Simulation summary

Si2BP (112) [I-42d], Si termination above Si and BP, from the bulk band edges by DFT (r2SCAN) -> surface electron affinity χ 4.77 eV
Sc2CF2 [P-3m1] by r²SCAN+rVV10 -> electron effective mass mn* (density of states) 1.8 mₑ, Nc at 300 K 6.1e+19 cm^-3, gap to the next-higher conduction band 2.76 eV, effective hole mass 2.0 mₑ, valence-band density-of-states effective mass 5.4 mₑ, hole effective density of states (Nv) at 300 K 3.1e+20 cm^-3
SbAsSe3 [Pnma], antisite selenium on the arsenic sublattice, growth conditions most conducive to defect formation by r²SCAN+rVV10 with HSE06 band edges (remark: further charges may be stable) -> E_form at the VBM (q = +1) 0.30 eV, E_form at the VBM (q = 0) 0.93 eV, E_form at the VBM (q = -1) 1.41 eV
silver copper platinum oxide (Ag2CuPtO4) [P2/m] by r²SCAN+U -> electric field gradient Vzz at Cu -5.95 ×10²¹ V/m², EFG asymmetry parameter η at the Cu site 0.41, Cu quadrupolar coupling magnitude 31.7 MHz, highest Cu NQR frequency 16.3 MHz
SrRh6Sb3As [P-6m2] by DFT (r2SCAN) -> real part ε1 of the complex permittivity for 633 nm light 7.5, dielectric loss factor ε″ at 633 nm wavelength 22
Zr-Mo-Zn compound Zr6MoZn5 [Cmmm] by DFT (r2SCAN) -> heat of formation -0.28 eV atom⁻¹
aluminum tin telluride (AlSnTe3) [P-31m], with the lattice vectors of AlGeTe3 by r²SCAN+rVV10 (remark: without LO-TO splitting) -> highest Γ-point phonon frequency 300 1/cm
Ba3ThSe5S2 [Imm2], Cl on S's site by r²SCAN+rVV10 with HSE06 band edges -> spectral width of the emission at T = 300 K (e⁻ capture, initial q = 0) 0.44 eV
barium copper silicide (Ba2CuSi) [R3m] by hybrid DFT (HSE06) -> lowest q = 0 optical phonon frequency ν_opt (minus sign if imaginary) 61.72 1/cm
Tl2UOF5 [I4mm] by r²SCAN+rVV10 -> magnetic moment per atom 0.00 μ_B/atom
vanadium rhodium antimonide (V4Rh5Sb5) [I-4] by r²SCAN shifted to the HSE06 gap -> calculated E_onset − Eg 0.22 eV, energy at which direct absorption first reaches 10 per micrometre 1.63 eV, direct-transition absorption coefficient α(589 nm) 55 per μm, photovoltaic efficiency limit of a 0.5 μm film from direct optical transitions 26.7 %
Y-Zr-Cu compound YZr2Cu [Immm] by DFT (r2SCAN) -> unscreened free-carrier plasma energy ħω_p 4.06 eV, smallest principal value of unscreened ħω_p 3.18 eV, lowest-energy plasmon 13.71 eV, localised surface plasmon Q factor (−ε1/ε2) for 633 nm light 0.09, solar absorptance at zero transmittance 41 %, light transmittance τv of a 10 nm layer 22 %
TiAu4 [I4/m] by DFT (r2SCAN) -> largest site-resolved magnetic moment 0.57 μB, volume magnetization μ0M 0.00 T, spin polarization ratio at the Fermi energy (absolute value) 0.00 %, lowest energy among non-FM spin configurations, referenced to FM -13 meV per magnetic atom
Sc-Pt-Al compound Sc11Pt4Al9 [Cmmm] by DFT (r2SCAN) -> unscreened free-carrier plasma energy ħω_p 2.98 eV, smallest principal value of unscreened ħω_p 1.67 eV, lowest-energy plasmon 13.74 eV, localised surface plasmon Q factor (−ε1/ε2) for 633 nm light 0.00, solar absorptance at zero transmittance 42 %, light transmittance τv of a 10 nm layer 21 %
Fe-Al compound FeAl4 [C2/c] by DFT (r2SCAN) -> plasma energy ħω_p 1.94 eV, root-mean-square Fermi velocity 2.74 ×10⁵ m/s, ρ0 × λ 40.9 ×10⁻¹⁶ Ω m², ωp,min 1.59 eV, largest intraband plasma frequency 2.18 eV, ρλ along the most favorable axis 34.8 ×10⁻¹⁶ Ω m²
KInCl2F2 [P4/mmm] by DFT (r2SCAN) -> cell volume per atom 23.7 Å³ per atom
thallium terbium selenide (TlTbSe2) [R-3m] by r²SCAN+rVV10 -> Tl RMS displacement per axis at 0 K 0.045 Å, Tb RMS displacement per axis at 0 K 0.036 Å, Se RMS displacement per axis at 0 K 0.043 Å
Dy2Zn17 [R-3m] by DFT (r2SCAN) -> reflectance (λ = 450 nm) 66 %, reflectance (λ = 550 nm) 58 %, reflectance (λ = 633 nm) 59 %, reflectance (λ = 650 nm) 60 %
Cs-Au-Cd compound CsAu2Cd2 [I4/mmm], (110) surface plane by r²SCAN+rVV10 -> specific surface energy 0.56 J/m^2
ScGeTe4 [Cmc2_1], external pressure of 1.5 GPa by vdW-DF3-opt2 -> cell volume per atom 27.7 Å³ per atom
indium gallium aluminum arsenide (In2GaAl3As6) [P31m] by DFT (r2SCAN) (remark: doubtful) -> mean clamped-ion dielectric constant 9.636, long-wavelength index of refraction (isotropic average) 3.104
Ge2N2O [Cmc2_1], -1.5% axial strain in the [100] direction by hybrid DFT (HSE06) -> distance from oxygen to the furthest atom in its first coordination sphere 1.747 Å, mean transverse normal strain 0.306 %
InSbSe [Pm], calculated at 600 K by r²SCAN+rVV10 -> median speed of heat-carrying phonons along the highest-κ direction 1.2 km s⁻¹, median lifetime of heat-carrying phonons along the direction of highest thermal conductivity 10 ps
Ta2OsIr2NiZn2 [P-4m2] by SCAN+rVV10 -> cell volume per atom 14.1 Å³ per atom
Sc2RuIr [Fm-3m] by DFT (PBEsol) -> mean density of states in a window of roughly ±0.2 eV centred on EF 0.453 states/eV per atom, mean carrier speed at the Fermi energy 7.353 10⁵ m/s
Al4SbAs3 [P-43m], (100) surface, ending in half a plane of SbAs over 2 Al, from the bulk band edges by hybrid DFT (HSE06) -> surface ionisation energy 5.73 eV
Zn-Al compound ZnAl [R-3m] by DFT (r2SCAN) -> calculated bandgap 0.00 eV
baddeleyite-type HfO2, niobium substituting for hafnium adjacent to calcium substituting for hafnium by hybrid DFT (HSE06) (remark: the host may rearrange around Ca_Hf(0)) -> E_bind (neutral defects, isolated defects minus complex) 2.67 eV
V-W-Ru compound V4W3Ru [Pmmm] by DFT (r2SCAN) -> mean V Bader volume 9.9 Å^3, mean W Bader volume 18.4 Å^3, mean Ru Bader volume 18.4 Å^3
Ba-Mg-Au-In compound Ba3Mg2Au4In2 [P-3m1] by DFT (r2SCAN) -> lightness in the CIE L*a*b* color space 84, a* coordinate in CIELAB color space -4, CIE 1976 b* coordinate 3, C* 5
Hf-Fe-Al compound Hf5Fe4Al [P4/mmm] by hybrid DFT (HSE06) (remark: doubtful) -> spin polarization near the Fermi level 35.29 %
cesium thallium titanium chloride (Cs2TlTiCl6) [P-1] by r²SCAN+U+rVV10 -> calculated min. direct gap 1.75 eV, calculated band gap with SOC 1.67 eV